DFT results

AFQMC on cohesion (against r2SCAN) predicts that Ba₂OTe (space group P4/nmm) has a change in cohesive energy on going from DFT to auxiliary-field QMC of -0.12 eV atom⁻¹.